{"formula": "rhombohedral Ga₄Ru₂NiLa", "sg": "R3̄m", "xc": "DFT (r2SCAN)", "lanthanum 5d density of states at the Fermi energy per eV per lanthanum atom": 0.79, "lanthanum 4f density of states at the Fermi energy per eV per lanthanum atom": 0.11, "nickel 3d density of states at the Fermi energy per eV per nickel atom": 0.47, "ruthenium 4d density of states at the Fermi energy per eV per ruthenium atom": 0.87, "gallium 4s density of states at the Fermi energy per eV per gallium atom": 0.024, "gallium 4p density of states at the Fermi energy per eV per gallium atom": 0.26}
{"formula": "rhombohedral Ir₃Y₂Si", "sg": "R3̄m", "xc": "DFT (r2SCAN)", "yttrium 4d density of states at the Fermi energy per eV per yttrium atom": 0.46, "iridium 5d density of states at the Fermi energy per eV per iridium atom": 0.51, "silicon 3p density of states at the Fermi energy per eV per silicon atom": 0.34}
{"formula": "orthorhombic HgRhPu", "sg": "Cmcm", "xc": "DFT (r2SCAN)", "plutonium 6d density of states at the Fermi energy per eV per plutonium atom": 0.44, "plutonium 5f density of states at the Fermi energy per eV per plutonium atom": 2.49, "rhodium 4d density of states at the Fermi energy per eV per rhodium atom": 0.36, "mercury 5d density of states at the Fermi energy per eV per mercury atom": 0.017}
{"formula": "rhombohedral Au₂Ba₃", "sg": "R3̄m", "xc": "r2SCAN+rVV10", "barium 5d density of states at the Fermi energy per eV per barium atom": 0.41, "gold 5d density of states at the Fermi energy per eV per gold atom": 0.012}
{"formula": "orthorhombic Sn₃CuLa", "sg": "Cmmm", "xc": "DFT (r2SCAN)", "lanthanum 5d density of states at the Fermi energy per eV per lanthanum atom": 0.42, "lanthanum 4f density of states at the Fermi energy per eV per lanthanum atom": 0.16, "copper 3d density of states at the Fermi energy per eV per copper atom": 0.081, "tin 5s density of states at the Fermi energy per eV per tin atom": 0.072, "tin 5p density of states at the Fermi energy per eV per tin atom": 0.25}
{"formula": "Ni10Ga3Al3", "sg": "Pm", "xc": "DFT (r2SCAN)", "nickel 3d density of states at the Fermi energy per eV per nickel atom": 0.55, "gallium 4s density of states at the Fermi energy per eV per gallium atom": 0.035, "gallium 4p density of states at the Fermi energy per eV per gallium atom": 0.21, "aluminum 3p density of states at the Fermi energy per eV per aluminum atom": 0.28}
{"formula": "monoclinic Ag₅F₈", "sg": "C2/m", "xc": "DFT (r2SCAN)", "silver 4d density of states at the Fermi energy per eV per silver atom": 0.35, "fluorine 2p density of states at the Fermi energy per eV per fluorine atom": 0.14}
{"formula": "tetragonal AuRu₂Y₃", "sg": "P4/mmm", "xc": "DFT (r2SCAN)", "yttrium 4d density of states at the Fermi energy per eV per yttrium atom": 0.40, "ruthenium 4d density of states at the Fermi energy per eV per ruthenium atom": 0.49, "gold 5d density of states at the Fermi energy per eV per gold atom": 0.083}
{"formula": "monoclinic SnPd₄Y", "sg": "C2/m", "xc": "DFT (r2SCAN)", "yttrium 4d density of states at the Fermi energy per eV per yttrium atom": 0.38, "palladium 4d density of states at the Fermi energy per eV per palladium atom": 0.19, "tin 5s density of states at the Fermi energy per eV per tin atom": 0.091, "tin 5p density of states at the Fermi energy per eV per tin atom": 0.52}
{"formula": "Sr2YSe3", "sg": "P-3m1", "xc": "r2SCAN+rVV10", "strontium 4d density of states at the Fermi energy per eV per strontium atom": 0.20, "yttrium 4d density of states at the Fermi energy per eV per yttrium atom": 0.88, "selenium 4p density of states at the Fermi energy per eV per selenium atom": 0.038}
{"formula": "monoclinic Pd₂Mg₃Ca₂", "sg": "C2/m", "xc": "DFT (r2SCAN)", "calcium 3d density of states at the Fermi energy per eV per calcium atom": 0.53, "palladium 4d density of states at the Fermi energy per eV per palladium atom": 0.11}
{"formula": "tetragonal Al₅Sc₄Ba", "sg": "P4/mmm", "xc": "DFT (r2SCAN)", "barium 5d density of states at the Fermi energy per eV per barium atom": 0.69, "scandium 3d density of states at the Fermi energy per eV per scandium atom": 0.64, "aluminum 3p density of states at the Fermi energy per eV per aluminum atom": 0.27}
{"formula": "rhombohedral Cu₂RhBa", "sg": "R3m", "xc": "DFT (r2SCAN)", "barium 5d density of states at the Fermi energy per eV per barium atom": 0.27, "rhodium 4d density of states at the Fermi energy per eV per rhodium atom": 0.69, "copper 3d density of states at the Fermi energy per eV per copper atom": 0.15}
{"formula": "tetragonal AuSc₃C", "sg": "I4/mcm", "xc": "DFT (r2SCAN)", "scandium 3d density of states at the Fermi energy per eV per scandium atom": 1.04, "gold 5d density of states at the Fermi energy per eV per gold atom": 0.067, "carbon 2p density of states at the Fermi energy per eV per carbon atom": 0.12}
{"formula": "orthorhombic SnCuSr", "sg": "Imm2", "xc": "DFT (r2SCAN)", "strontium 4d density of states at the Fermi energy per eV per strontium atom": 0.35, "copper 3d density of states at the Fermi energy per eV per copper atom": 0.12, "tin 5s density of states at the Fermi energy per eV per tin atom": 0.020, "tin 5p density of states at the Fermi energy per eV per tin atom": 0.58}
{"formula": "orthorhombic ordered Ti₃In₀.₂₅Ga₀.₇₅", "sg": "Pmmm", "xc": "DFT (r2SCAN)", "titanium 3d density of states at the Fermi energy per eV per titanium atom": 1.02, "indium 5s density of states at the Fermi energy per eV per indium atom": 0.020, "indium 5p density of states at the Fermi energy per eV per indium atom": 0.32, "gallium 4s density of states at the Fermi energy per eV per gallium atom": 0.019, "gallium 4p density of states at the Fermi energy per eV per gallium atom": 0.24}
{"formula": "orthorhombic IrRhV₂", "sg": "Cmmm", "xc": "DFT (r2SCAN)", "vanadium 3d density of states at the Fermi energy per eV per vanadium atom": 1.19, "rhodium 4d density of states at the Fermi energy per eV per rhodium atom": 0.36, "iridium 5d density of states at the Fermi energy per eV per iridium atom": 0.34}
{"formula": "Sc4GaAsTe2", "sg": "P2/m", "xc": "DFT (r2SCAN)", "tellurium 5p density of states at the Fermi energy per eV per tellurium atom": 0.063}
{"formula": "orthorhombic In₄CoMg", "sg": "Pmma", "xc": "DFT (r2SCAN)", "cobalt 3d density of states at the Fermi energy per eV per cobalt atom": 0.75, "indium 5s density of states at the Fermi energy per eV per indium atom": 0.046, "indium 5p density of states at the Fermi energy per eV per indium atom": 0.21}
{"formula": "monoclinic Ce₆O₅N", "sg": "C2/m", "xc": "DFT (r2SCAN)", "cerium 5d density of states at the Fermi energy per eV per cerium atom": 0.34, "cerium 4f density of states at the Fermi energy per eV per cerium atom": 0.58, "oxygen 2p density of states at the Fermi energy per eV per oxygen atom": 0.019, "nitrogen 2p density of states at the Fermi energy per eV per nitrogen atom": 0.028}
{"formula": "monoclinic Al₉Ni₃Y₂", "sg": "C2/c", "xc": "DFT (r2SCAN)", "yttrium 4d density of states at the Fermi energy per eV per yttrium atom": 1.04, "nickel 3d density of states at the Fermi energy per eV per nickel atom": 0.50, "aluminum 3p density of states at the Fermi energy per eV per aluminum atom": 0.20}
{"formula": "Sn", "sg": "P63/mmc", "xc": "DFT (r2SCAN)", "tin 5s density of states at the Fermi energy per eV per tin atom": 0.085, "tin 5p density of states at the Fermi energy per eV per tin atom": 0.43}
{"formula": "C15 Pt₂Ca", "xc": "DFT (r2SCAN)", "calcium 3d density of states at the Fermi energy per eV per calcium atom": 0.26, "platinum 5d density of states at the Fermi energy per eV per platinum atom": 0.59}
{"formula": "MoPdPt14", "sg": "P4/mmm", "xc": "DFT (r2SCAN)", "molybdenum 4d density of states at the Fermi energy per eV per molybdenum atom": 1.21, "palladium 4d density of states at the Fermi energy per eV per palladium atom": 1.33, "platinum 5d density of states at the Fermi energy per eV per platinum atom": 1.27}
{"formula": "monoclinic AuCuSi₂", "sg": "P2/m", "xc": "DFT (r2SCAN)", "copper 3d density of states at the Fermi energy per eV per copper atom": 0.046, "gold 5d density of states at the Fermi energy per eV per gold atom": 0.029, "silicon 3p density of states at the Fermi energy per eV per silicon atom": 0.12}
{"formula": "monoclinic Fe₃MnAs₄", "sg": "Pm", "xc": "DFT (r2SCAN)", "manganese 3d density of states at the Fermi energy per eV per manganese atom": 0.49, "iron 3d density of states at the Fermi energy per eV per iron atom": 0.39, "arsenic 4s density of states at the Fermi energy per eV per arsenic atom": 0.014, "arsenic 4p density of states at the Fermi energy per eV per arsenic atom": 0.12}
{"formula": "hexagonal IrUB₃", "sg": "P6₃/mmc", "xc": "DFT (r2SCAN)", "uranium 6d density of states at the Fermi energy per eV per uranium atom": 0.20, "uranium 5f density of states at the Fermi energy per eV per uranium atom": 1.82, "iridium 5d density of states at the Fermi energy per eV per iridium atom": 0.33, "boron 2p density of states at the Fermi energy per eV per boron atom": 0.088}
{"formula": "triclinic Pt₇Sr₂O₁₈", "sg": "P1̄", "xc": "DFT (r2SCAN)", "strontium 4d density of states at the Fermi energy per eV per strontium atom": 0.029, "platinum 5d density of states at the Fermi energy per eV per platinum atom": 0.25, "oxygen 2p density of states at the Fermi energy per eV per oxygen atom": 0.15}
{"formula": "LaMg4Cu", "sg": "P-62m", "xc": "DFT (r2SCAN)", "lanthanum 5d density of states at the Fermi energy per eV per lanthanum atom": 1.80, "lanthanum 4f density of states at the Fermi energy per eV per lanthanum atom": 0.11, "copper 3d density of states at the Fermi energy per eV per copper atom": 0.080}
{"formula": "tetragonal AlAu₆Sr", "sg": "P4/mmm", "xc": "DFT (r2SCAN)", "strontium 4d density of states at the Fermi energy per eV per strontium atom": 0.54, "gold 5d density of states at the Fermi energy per eV per gold atom": 0.10, "aluminum 3p density of states at the Fermi energy per eV per aluminum atom": 0.53}
{"formula": "orthorhombic Zn₅Ir₅La₂", "sg": "Pmmm", "xc": "DFT (r2SCAN)", "lanthanum 5d density of states at the Fermi energy per eV per lanthanum atom": 0.60, "lanthanum 4f density of states at the Fermi energy per eV per lanthanum atom": 0.068, "iridium 5d density of states at the Fermi energy per eV per iridium atom": 0.71, "zinc 3d density of states at the Fermi energy per eV per zinc atom": 0.023}
{"formula": "Fe2AlGe", "sg": "Pm-3m", "xc": "DFT (r2SCAN)", "iron 3d density of states at the Fermi energy per eV per iron atom": 0.61, "aluminum 3p density of states at the Fermi energy per eV per aluminum atom": 0.073, "germanium 4s density of states at the Fermi energy per eV per germanium atom": 0.006, "germanium 4p density of states at the Fermi energy per eV per germanium atom": 0.067}